Bi_Si at the NiSi(101)/Si(111) interface, 1.95×10¹⁴ cm⁻² by DFT (r2SCAN) (remark: an idealized interface; this method failed its lab check) => electron Schottky barrier height 0.38 eV, valence-band Schottky barrier 0.40 eV